Computed values

compound	symmetry	method	electron density-of-states effective mass [m₀]	effective density of states in the conduction band at 300 K [cm^-3]	separation between the lowest conduction band and the next one of the same spin [eV]	hole effective mass [m₀]	m_h* (DOS) [m₀]	N_v at 300 K [cm^-3]
Na1 Np1 Rb2 S4	P2/m	r²SCAN+rVV10	8.0	5.7e+20	0.00	3.5	5.9	3.6e+20
Ga1 Mn1 Na2 S4	I-4	r2SCAN	13	1.2e+21	1.12	2.0	2.3	8.6e+19